First-principles data

formula	space group	method	net spin moment [Bohr magnetons per atom]
CaNpBr6	C2/m	r²SCAN+rVV10	0.0